{"formula": "Lu3BO6", "sg": "Cmc21", "xc": "HSE06", "magnetic moment per formula unit [μB]": 0.00}
{"formula": "Al5IrCo4", "sg": "P4/mmm", "xc": "r2SCAN", "magnetic moment per formula unit [μB]": 0.00}
{"formula": "TiRuCoGe", "sg": "F-43m", "xc": "PBEsol", "remark": "other calculations of this phase find no net moment", "magnetic moment per formula unit [μB]": 1.00}
{"formula": "V2RuO5", "sg": "R-3m", "xc": "r2SCAN+U", "magnetic moment per formula unit [μB]": 0.00}